r2SCAN+U run on Y4NiCr3O12 [P-1, no. 2] finished: Vzz at the Ni nucleus = -4.97 ×10²¹ V/m², nickel electric field gradient (EFG) asymmetry parameter = 0.35, magnitude of e²qQ/h at the Ni site = 19.5 MHz, highest Ni NQR frequency = 9.93 MHz